Calculated properties

compound & symmetry & method & result \\
\hline
Cd$_3$In$_2$S$_6$ & R3 & r²SCAN+rVV10 & elastic shear modulus 15 GPa; Young's modulus E 39 GPa \\
HfNbMo$_2$ & P4/mmm & r²SCAN & elastic shear modulus 40.0 GPa; Young's modulus E 112 GPa; Poisson's ratio σ 0.40; density 11.1 g/cm3; modulus of hydrostatic compression 189 GPa; universal anisotropic index 1.2 \\